Simulation summary

Q: What does r2SCAN meta-GGA give for orthorhombic CdZn4O5 [Cmc2_1] (temperature: 300)?
A: The largest principal value of the r2SCAN BTE lattice thermal conductivity tensor at room temperature is 14.20 W/mK, the average LTC at room temperature excluding isotope scattering, from r2SCAN Boltzmann transport calculations is 11.50 W/mK, the relative weight of four-phonon processes in the scattering of heat-conducting phonons at room temperature (r2SCAN Boltzmann transport) is 10.0 %, the phonon mean free path at which the normalized cumulative κL reaches 0.5 (BTE with r2SCAN, T = 300 K) is 50.8 nm, the BTE-calculated LTC along the a axis at room temperature using r2SCAN is 8.60 W/mK and the b-axis lattice thermal conductivity at room temperature from the Boltzmann transport equation with r2SCAN is 9.98 W/mK.

Q: What does r2SCAN meta-GGA give for trigonal YGaTeO6 [P-31c]?
A: The largest principal value of the r2SCAN BTE lattice thermal conductivity tensor at room temperature is 11.62 W/mK and the κL(isotopically pure)/κL(natural) − 1 (r2SCAN, 300 K) is 0.79 %.

Task: estimate the r2SCAN meta-GGA result for wurtzite gallium phosphide.
Answer: largest principal value of the r2SCAN BTE lattice thermal conductivity tensor at room temperature 111.47 W/mK and κL(isotopically pure)/κL(natural) − 1 (r2SCAN, 300 K) 10.2 %

Q: What does r2SCAN meta-GGA give for tetragonal Cu2InAlSe4 [I-4]?
A: The largest principal value of the r2SCAN BTE lattice thermal conductivity tensor at room temperature is 5.28 W/mK.

Q: What does r2SCAN+rVV10 give for Sr2CdSb2 [Cmc21] (temperature: 300)?
A: The largest principal value of the r2SCAN BTE lattice thermal conductivity tensor at room temperature is 1.77 W/mK, the average LTC at room temperature excluding isotope scattering, from r2SCAN Boltzmann transport calculations is 1.34 W/mK, the relative weight of four-phonon processes in the scattering of heat-conducting phonons at room temperature (r2SCAN Boltzmann transport) is 8.9 %, the phonon mean free path at which the normalized cumulative κL reaches 0.5 (BTE with r2SCAN, T = 300 K) is 19.7 nm, the BTE-calculated LTC along the a axis at room temperature using r2SCAN is 1.77 W/mK and the b-axis lattice thermal conductivity at room temperature from the Boltzmann transport equation with r2SCAN is 1.06 W/mK.

Q: What does r2SCAN meta-GGA give for trigonal Li2HfN2 [P-3m1]?
A: The largest principal value of the r2SCAN BTE lattice thermal conductivity tensor at room temperature is 16.26 W/mK.

Task: estimate the r2SCAN meta-GGA result for BaH2 [Pnma].
Answer: largest principal value of the r2SCAN BTE lattice thermal conductivity tensor at room temperature 5.78 W/mK

Task: estimate the r2SCAN meta-GGA result for MgAl4SiP6 [I212121].
Answer: largest principal value of the r2SCAN BTE lattice thermal conductivity tensor at room temperature 46.97 W/mK

Q: What does r2SCAN meta-GGA give for monoclinic HfSi2O6 [C2/c]?
A: The largest principal value of the r2SCAN BTE lattice thermal conductivity tensor at room temperature is 13.53 W/mK.

Task: estimate the r2SCAN+rVV10 result for monoclinic Al4SiO8 [C2/m].
Answer: largest principal value of the r2SCAN BTE lattice thermal conductivity tensor at room temperature 42.87 W/mK

Q: What does r2SCAN+rVV10 give for trigonal Zn2InPSe2 [P3m1] (temperature: 300)?
A: The largest principal value of the r2SCAN BTE lattice thermal conductivity tensor at room temperature is 14.44 W/mK, the average LTC at room temperature excluding isotope scattering, from r2SCAN Boltzmann transport calculations is 14.40 W/mK, the relative weight of four-phonon processes in the scattering of heat-conducting phonons at room temperature (r2SCAN Boltzmann transport) is 16.6 %, the phonon mean free path at which the normalized cumulative κL reaches 0.5 (BTE with r2SCAN, T = 300 K) is 120.2 nm, the BTE-calculated LTC along the a axis at room temperature using r2SCAN is 14.44 W/mK and the b-axis lattice thermal conductivity at room temperature from the Boltzmann transport equation with r2SCAN is 14.44 W/mK.

Task: estimate the r2SCAN+rVV10 result for rhombohedral nickel stannate [R-3] (temperature: 300) (remark: without scattering by spins).
Answer: largest principal value of the r2SCAN BTE lattice thermal conductivity tensor at room temperature 15.60 W/mK, average LTC at room temperature excluding isotope scattering, from r2SCAN Boltzmann transport calculations 14.97 W/mK, BTE-calculated LTC along the a axis at room temperature using r2SCAN 14.15 W/mK, b-axis lattice thermal conductivity at room temperature from the Boltzmann transport equation with r2SCAN 14.15 W/mK and c-axis κ_lat at room temperature from first-principles Boltzmann transport (r²SCAN) 15.60 W/mK

Task: estimate the r2SCAN meta-GGA result for orthorhombic GdRuZnB6 [Pbam] (temperature: 300) (remark: without scattering by spins).
Answer: largest principal value of the r2SCAN BTE lattice thermal conductivity tensor at room temperature 12.84 W/mK, average LTC at room temperature excluding isotope scattering, from r2SCAN Boltzmann transport calculations 9.46 W/mK, BTE-calculated LTC along the a axis at room temperature using r2SCAN 6.63 W/mK, b-axis lattice thermal conductivity at room temperature from the Boltzmann transport equation with r2SCAN 5.14 W/mK and c-axis κ_lat at room temperature from first-principles Boltzmann transport (r²SCAN) 12.84 W/mK

Task: estimate the r2SCAN+rVV10 result for orthorhombic BaMgTe2 [Pnma] (temperature: 300).
Answer: largest principal value of the r2SCAN BTE lattice thermal conductivity tensor at room temperature 1.89 W/mK, average LTC at room temperature excluding isotope scattering, from r2SCAN Boltzmann transport calculations 1.44 W/mK, relative weight of four-phonon processes in the scattering of heat-conducting phonons at room temperature (r2SCAN Boltzmann transport) 12.0 %, phonon mean free path at which the normalized cumulative κL reaches 0.5 (BTE with r2SCAN, T = 300 K) 14.0 nm, BTE-calculated LTC along the a axis at room temperature using r2SCAN 1.12 W/mK and b-axis lattice thermal conductivity at room temperature from the Boltzmann transport equation with r2SCAN 1.89 W/mK

Task: estimate the r2SCAN meta-GGA result for rhombohedral Sr4PdO6 [R-3c].
Answer: largest principal value of the r2SCAN BTE lattice thermal conductivity tensor at room temperature 4.45 W/mK

Q: What does r2SCAN meta-GGA give for InGa2N3 [Cmc21] (temperature: 300)?
A: The largest principal value of the r2SCAN BTE lattice thermal conductivity tensor at room temperature is 68.99 W/mK, the average LTC at room temperature excluding isotope scattering, from r2SCAN Boltzmann transport calculations is 69.82 W/mK, the relative weight of four-phonon processes in the scattering of heat-conducting phonons at room temperature (r2SCAN Boltzmann transport) is 4.0 %, the phonon mean free path at which the normalized cumulative κL reaches 0.5 (BTE with r2SCAN, T = 300 K) is 441.9 nm, the BTE-calculated LTC along the a axis at room temperature using r2SCAN is 62.04 W/mK and the b-axis lattice thermal conductivity at room temperature from the Boltzmann transport equation with r2SCAN is 67.26 W/mK.